First-principles data

compound  space group  functional  remark  ΔH<sub>f</sub> [eV atom⁻¹]
monoclinic ordered Ca<sub>2</sub>Ta<sub>0.5</sub>Nb<sub>0.5</sub>As<sub>3</sub>  #5  DFT (LDA)  doubtful: it includes the strain energy of another functional's geometry  -0.73
trigonal As2 In3 Sb1  #164  WC  doubtful: it includes the strain energy of another functional's geometry  -0.05
trigonal Ag1 Au2 Ba1 Ga2  #164  DFT-r2SCAN  -  -0.49
monoclinic Ba1 Bi1 P1 S4  #12  PET-OMAD-S (machine-learned potential)  -  -0.80